First-principles data

Within DFT-PBEsol, AuTlRb<sub>2</sub>H<sub>6</sub> in Fm-3m, cubic is found to have a cell volume of 598.8 Å³ and a number of formula units Z of 4.

Within MACE-MPA-0 (machine-learned potential), Ga<sub>2</sub>Ag<sub>3</sub>Ca in Cmmm, orthorhombic is found to have a unit cell volume of 243.2 Å³ and a number of atoms in the cell of 12.

Within DFT (r2SCAN), Zn<sub>5</sub>Li<sub>6</sub>O<sub>8</sub> in P1, triclinic is found to have a volume of the conventional unit cell (Z = 1) of 192.7 Å³ and a volume per atom of 10.14 Å³.

CsCl-type LiMg was studied in revPBE, where its cell volume V (2 atoms) equals 41.81 Å³.

Rh<sub>3</sub>Hf<sub>5</sub> in P4/mmm, tetragonal was studied in DFT (r2SCAN), where its volume of the unit cell (8 atoms) equals 146.3 Å³.

Within PBE0, CsSbAsF<sub>7</sub> in P1, triclinic is found to have a cell volume V (Z = 1) of 203.3 Å³.

Within DFT-PBEsol, Pb<sub>2</sub>Pd<sub>3</sub>K in P6mm, hexagonal is found to have a unit cell volume of 133.7 Å³ and a number of atoms in the cell of 6.

PtCa<sub>4</sub> in Pm-3m, cubic was studied in HISS, where its unit cell volume (5 atoms) equals 187.0 Å³ and its volume per atom equals 37.41 Å³.

Pd<sub>4</sub>La<sub>2</sub>Mg<sub>3</sub>Li in C222, orthorhombic was studied in r2SCAN+SOC, where its unit cell volume equals 420.0 Å³ and its number of atoms in the cell equals 20.

Within DFT (r2SCAN), Ca<sub>4</sub>SbAsO in I4mm, tetragonal is found to have a unit cell volume of 340.2 Å³, a number of atoms in the cell of 14 and a volume per atom of 24.30 Å³.

Within DFT (r2SCAN), Na<sub>6</sub>S<sub>2</sub>O<sub>8</sub>IF in Fm-3m, cubic is found to have a volume of the conventional unit cell of 1072 Å³ and a number of formula units Z of 4.

Within DFT (r2SCAN), Ba2CaPbF8 in P4/mmm is found to have a volume of the conventional unit cell (12 atoms) of 209.6 Å³.